* Ca3Pd8In [R3m]: r²SCAN ΔE<sub>hull</sub> 37 meV/atom, atomisation energy per atom 4.10 eV/atom, DOS at E<sub>F</sub> 0.42 per eV per atom, Sommerfeld parameter γ from the bare DOS at E<sub>F</sub> 11.8 mJ/(mol K²), ρ<sub>calc</sub> 8.16 g/cc
* Zr<sub>3</sub>NiPd<sub>3</sub>As<sub>4</sub> [Pm, #6]: r²SCAN ΔE<sub>hull</sub> 24 meV/atom, atomisation energy per atom 5.04 eV/atom, DOS at E<sub>F</sub> 0.12 per eV per atom, Sommerfeld parameter γ from the bare DOS at E<sub>F</sub> 3.2 mJ/(mol K²), ρ<sub>calc</sub> 8.13 g/cc